Computed values

formula & space group & case & functional & remark & result & experiment \\
\hline
β-trisilicon tetranitride & - & Zn hopping between interstitial positions, q = 0 & RPA+ on HSE06's orbitals & In this method r2SCAN's two structures are level within 0.03 eV, so they probably aren't its own minimum and saddle, and its own barrier may be higher; this method missed its lab check & migration barrier along [0 0 1] 0.01 eV & - \\
Pb3ZrTi2O9 & Pm & - & B3LYP & - & calculated band gap 3.67 eV & - \\
Sc2WO6 & P321 & - & r²SCAN & signs depend on the cell's orientation & optical-phonon contribution to the Pockels tensor element r11 0.50 pm/V; optical-phonon contribution to the Pockels tensor element r41 -0.51 pm/V & - \\
LiTlS & P3m1 & - & QSGW & - & calculated minimum vertical band gap 3.334 eV & - \\
amorphous Si63Y19Mg18 oxynitride with 36% N & - & - & r²SCAN & a learned potential made the glass & calculated E_g (with band tails) 3.558 eV & - \\
La4Ir2Te & R-3m & - & r2SCAN+rVV10 & - & real part ε_1 of the complex permittivity for 633 nm light 1.7; optical dielectric constant (imaginary part, 633 nm) 7.9 & - \\
ordered In0.25Al0.75P & R3m & - & GFN1-xTB (tight binding) & - & V/N 22.7 Å³ per atom & - \\
In0.0625Ga0.9375N/In0.1875Al0.125Ga0.6875N, strained to GaN (0001) & - & - & HSE06 + spin-orbit coupling & this method failed a lab check: barrier for holes & ΔE_v (In0.0625Ga0.9375N relative to In0.1875Al0.125Ga0.6875N) -0.031 eV & - \\
Ti5Nb5Mo2 & C2/m & vanadium incorporated on the Nb sublattice (next to 2 Mo, 4 Nb and 8 Ti), dopant: V, 20% & HSE & - & DOS within ~0.4 eV of E_F 0.941 states/eV per atom & - \\
Zr4SiC2 & Cmcm & - & r²SCAN & - & mean interband ε″ (800–2500 nm) 24 & - \\
SnCl4·3H2O & P2_1/c & - & r2SCAN+rVV10 & - & d_NN(O–H) 0.97 Å; d_NN(Sn–O) 2.14 Å; d_NN(H–Cl) 2.18 Å; d_NN(Sn–Cl) 2.36 Å & - \\
Cu2NiF8 & P2_1/c & - & r2SCAN+U & - & V/N 11.7 Å³ per atom & - \\
a-Co-B (28 at.% B, balance Co) & - & - & r²SCAN & a learned potential made the glass & specific heat capacity in the harmonic approximation at 100 K 0.221 J/g·K; specific heat capacity in the harmonic approximation at 150 K 0.323 J/g·K; specific heat capacity in the harmonic approximation at 200 K 0.387 J/g·K; specific heat capacity in the harmonic approximation at 250 K 0.430 J/g·K; specific heat capacity in the harmonic approximation at 300 K 0.458 J/g·K; specific heat capacity in the harmonic approximation at 400 K 0.492 J/g·K & - \\
C8H17NSSi & P-1 & - & r2SCAN+rVV10 & - & effective mass of holes at 3° to the b-axis 7.7 m₀; hole effective mass at 11 degrees from the direction perpendicular to the bc plane 20 m₀ & - \\
tuite (tricalcium orthophosphate) & - & N_O defect, 18h position, fractional coordinates 0.16, 0.84, 0.57 & HSE & further charges may be stable & (+3/+1) level relative to the valence band maximum 1.25 eV; (+3/+1) level's depth below the conduction band minimum 6.23 eV; (+1/0) level relative to the valence band maximum 2.16 eV; (+1/0) level's depth below the conduction band minimum 5.33 eV; (0/-1) level relative to the valence band maximum 2.52 eV; (0/-1) level's depth below the conduction band minimum 4.96 eV & - \\
beta-tricalcium dinitride & - & v_N defect & r2SCAN with HSE06 band edges & further charges may be stable & emission linewidth at 300 K for hole capture by the +1 charge state 0.32 eV & - \\
IrSbAs(001) slab & P2_1/c & 14.7 Å slab & HSE & - & calculated band gap 0.00 eV & bulk IrSbAs (phase not stated): band gap = 0.4 eV (ceramic, thermal gap, approximate, from data up to 800 K, resistivity vs temperature) \\
sanguite (potassium trichloridocuprate(II)) & - & - & r²SCAN & - & rms vibrational amplitude of potassium along a single axis at T = 0 K 0.070 Å; rms vibrational amplitude of copper along a single axis at T = 0 K 0.054 Å; rms vibrational amplitude of chlorine along a single axis at T = 0 K 0.065 Å & - \\
Ce2Pd2Cd & P4/mbm & - & SevenNet-0 (machine-learned potential) & - & V/N 23.4 Å³ per atom & - \\
AlS & P63/mmc & - & HSE06+BSE & - & binding energy E_b of the lowest-energy direct exciton 0.404 eV; lowest dipole-allowed exciton energy 2.829 eV; RI at 589 nm (incl. excitons) 2.777 & - \\
TiTa2W3 & Amm2 & - & PET-MAD-S 1.6 (machine-learned potential) & - & frequency of the lowest Γ-point optical mode (negative values denote imaginary frequencies) 89.63 cm⁻¹ & - \\
YAgSe2 & P212121 & holes & r2SCAN + spin-orbit coupling & - & maximum S²σ/τ at 300 K 3.1 ×10¹⁰ W/(m K² s); maximum S²σ/τ at 600 K 9.0 ×10¹⁰ W/(m K² s); maximum S²σ/τ at 900 K 19 ×10¹⁰ W/(m K² s) & - \\
Zr3Ir2CuZnAl2 & Amm2 & - & r²SCAN & - & plasma energy ħω_p 3.57 eV; root-mean-square Fermi velocity 4.40 ×10⁵ m/s; ρλ 18.7 ×10⁻¹⁶ Ω m²; ω_p,min 1.76 eV; maximum plasma frequency 5.55 eV; ρ × λ (best axis) 8.25 ×10⁻¹⁶ Ω m² & - \\
Ti6CdSn & Pmm2 & - & LDA & - & DOS within ~0.2 eV of E_F 1.032 states/eV per atom & - \\